Computed values

compound; space group; case; functional; remark; result
Ga₃NP₂; #44; +0.8% isotropic strain within the (001) plane; B1WC; -; calculated bandgap energy 1.22 eV
CaPbCdSnTe₄; #47; -; r²SCAN+rVV10; -; formation energy -0.75 eV/atom
CaSnSiS₄; #11; -; r²SCAN+rVV10; -; "zz component of the Si electric-field-gradient tensor in its principal axis system -1.59 ×10²¹ V/m²; electric field gradient asymmetry η at the silicon nucleus 0.29"
Ba₃Ag₄Bi₄; #71; (001) surface, half a plane of Ba termination above BaBi₂; r²SCAN+rVV10; -; work function φ 2.13 eV
ordered Cd₀.₂₅Zn₀.₇₅Te; #215; neon interstitial (Neᵢ); r²SCAN+rVV10; -; "Ne–host binding energy for a single guest atom -0.70 eV; ΔV_rel(Ne_i) 9.4 Å3; M_tot(host cell + one Ne atom) − M_tot(host cell) 0.00 μB"
ordered Ga₀.₈₇₅Al₀.₁₂₅Se; #156; -; r²SCAN+D3(BJ); -; "a-axis lattice constant 3.752 Å; lattice constant c 32.27 Å; density 4.841 g/cm³; average distance from each atom to its closest neighbor 2.445 Å"
MgB₂(0001)/SrO(100) junction; -; -; r²SCAN+rVV10; this method failed a lab check: work of separation; separation work 1.68 J/m2
Sc₃PdGe₃; #12; -; DFT-r2SCAN; -; "second-order elastic constant C44 67.0 GPa; second-order elastic constant C55 56.4 GPa; second-order elastic constant C66 65.8 GPa; second-order elastic constant C15 3.3 GPa; second-order elastic constant C25 3.1 GPa; second-order elastic constant C35 2.6 GPa"
non-crystalline Al₂O₃–GeO₂–SiO₂–B₂O₃ (56.1 mol% Al₂O₃, 22.8 mol% GeO₂, 14.6 mol% SiO₂, 6.5 mol% B₂O₃); -; -; r²SCAN+rVV10; a learned potential made the glass; "average Born dynamical charge of aluminum 2.82 e; average Born dynamical charge of boron 2.21 e; average Born dynamical charge of germanium 3.38 e; average Born dynamical charge of oxygen -1.78 e; average Born dynamical charge of silicon 3.18 e"
Ca₂Ta₂O₇(110)/Si(110) junction; -; -; r²SCAN+rVV10; -; "separation work 1.13 J/m2; shortest film–substrate distance 1.73 Å; dipole-induced potential shift at the interface -1.35 eV"
TiBeSi; #74; spin-orbit: if heavy; phonons alone in r²SCAN, at 300 K; -; "phonon-limited electrical resistivity at room temperature 21.75 micro-ohm cm; electron mean free path λ at room temperature (r2SCAN, with any SOC correction) 17.3 nm"
SnSO₄ (stannous sulfate); #2; (001) surface, O termination above Sn, from the bulk band edges; DFT-HSE06; -; E_vac − E_CBM 1.66 eV
Sc₂HfZn₃; #164; -; DFT-r2SCAN; -; "second-order elastic constant C11 187 GPa; second-order elastic constant C12 60.4 GPa; second-order elastic constant C13 38.8 GPa; second-order elastic constant C33 207 GPa; second-order elastic constant C44 44.2 GPa; second-order elastic constant C14 26.2 GPa"
Bi₂MgTiO₆ (bismuth magnesium titanate); #146; -; DFT-r2SCAN; -; "Kurtz–Perry effective second-harmonic generation coefficient d_KP 8.55 pm/V; maximum SHG coefficient d for parallel pump and harmonic polarizations 11.0 pm/V; Miller's delta 0.079 pm/V"
Z phase (NbCrN); -; +0.8% isotropic strain within the (100) plane; PET-OMat-S (machine-learned potential); -; "ΔE vs. the undeformed cell 1.815 meV/atom; average in-plane stress (σ_xx + σ_yy)/2 (tensile > 0) 3.067 GPa"
K₂MnBr₆; #14; -; r²SCAN+U+rVV10; -; "onset of opposite-spin states below the top of the valence band 0.03 eV; spin splitting between the conduction band edges 2.60 eV"